Simulation summary

We ran HSE06 with spin–orbit coupling on electrons in β-GaS [P63/mmc] and found that its highest power factor normalised by the relaxation time at 300 K is 29 ×10¹⁰ W/(m K² s), its highest power factor normalised by the relaxation time at 600 K is 55 ×10¹⁰ W/(m K² s) and its highest power factor normalised by the relaxation time at 900 K is 80 ×10¹⁰ W/(m K² s).

We ran r2SCAN+U on SrLa2Co3O9 [P-1] and found that its plasma frequency ωp is 2.78 eV, its vF,rms is 6.85 ×10⁵ m/s, its ρ0 × λ is 47.6 ×10⁻¹⁶ Ω m², its minimum unscreened plasma frequency is 2.61 eV, its maximum plasma frequency is 2.87 eV and its ρ0λ along the best axis is 44.5 ×10⁻¹⁶ Ω m².

We ran HSE06 hybrid DFT on ordered CuGa₀.₅Al₀.₅S₂ [I4̄, tetragonal] and found that its lattice thermal conductivity κa at 300 K (Boltzmann transport, HSE06 hybrid functional) is 6.90 W/(m K), its HSE06 phonon thermal conductivity in the b direction at 300 K from Boltzmann transport theory is 6.90 W/(m K), its c-axis lattice thermal conductivity at 300 K from the Boltzmann transport equation with HSE06 is 6.95 W/(m K), its κ-weighted median phonon MFP (HSE06, BTE, 300 K) is 246.3 nm, its mean lattice contribution to the thermal conductivity at 300 K with all elements monoisotopic (Boltzmann equation, HSE06) is 6.95 W/(m K) and its four-phonon scattering rate normalized to the total rate for heat-carrying phonons at 300 K (BTE at the HSE06 level) is 12.7 %.

We ran r2SCAN+rVV10 on Y₃RuBr₃ [P2₁/m, monoclinic] and found that its ε2 at 0.5 eV excluding the intraband (Drude) term is 9.7, its ε2 at 0.75 eV excluding the intraband (Drude) term is 3.9, its ε2 at 1 eV excluding the intraband (Drude) term is 5.1, its ε2 at 1.25 eV excluding the intraband (Drude) term is 2.7, its ε2 at 1.5 eV excluding the intraband (Drude) term is 3.9 and its ε2 at 2 eV excluding the intraband (Drude) term is 7.0.

When IrBiAs [P21/c] is calculated with r2SCAN with spin–orbit coupling (remark: The undoped crystal's own electrons and holes change the coefficient by 10 μV/K or more up to 10¹⁸ per cm³ at 300 K, up to 10²⁰ at 600 K and up to 10²⁰ at 900 K, and the second set's often at heavier doping and lower temperature too. Those values hang on the gap, and on giving electrons and holes the same relaxation time. r2SCAN usually makes a gap too narrow. HSE06 gives these bands a gap of 0.35 eV), the Seebeck coefficient α without doping (third most conductive axis, T = 300 K) is 0 μV K⁻¹, the Seebeck coefficient α without doping (third most conductive axis, T = 600 K) is 56 μV K⁻¹ and the Seebeck coefficient α without doping (third most conductive axis, T = 900 K) is 53 μV K⁻¹.

When AlCl₃·6H₂O [R3̄c, rhombohedral] is calculated with r2SCAN+rVV10, the computed bandgap energy is 5.71 eV.

When Pd₇Bi₂ [P4₂/mnm, tetragonal] is calculated with r2SCAN meta-GGA, the density of states at the Fermi energy including spin-orbit interaction is 0.52 per eV per atom.

When Mg₂ZnGa₂ [Amm2, orthorhombic] is calculated with r2SCAN meta-GGA, the ε2 at 0.5 eV excluding the intraband (Drude) term is 102, the ε2 at 0.75 eV excluding the intraband (Drude) term is 43, the ε2 at 1 eV excluding the intraband (Drude) term is 35, the ε2 at 1.25 eV excluding the intraband (Drude) term is 29, the ε2 at 1.5 eV excluding the intraband (Drude) term is 23 and the ε2 at 2 eV excluding the intraband (Drude) term is 30.